Calculated properties

| compound | symmetry | functional | net magnetic moment μ [μB per atom] |
|---|---|---|---|
| BaGa₂GeTe₆ | P1, #1 | r2SCAN+rVV10 | 0.00 |
| titanium palladium antimonide Ti₆PdSb | Pm-3, #200 | r²SCAN | 0.00 |
| intermetallic Mn₄Fe₁₁Ga₅ | P4/mmm, #123 | r²SCAN | 1.99 |
| potassium calcium arsenide KCaAs | P-6m2, #187 | r²SCAN | 0.00 |
| barium iron chromium oxide Ba₂FeCrO₈ | P2₁/m, #11 | r2SCAN+U | 0.00 |
| intermetallic YFe₂Al₁₀ | Cmcm, #63 | r²SCAN | 0.00 |
| tetragonal SrC₂ | I4/mmm, #139 | GGA-PBE | 0.00 |
| CaC2-type LuC2 | I4/mmm | r²SCAN | 0.00 |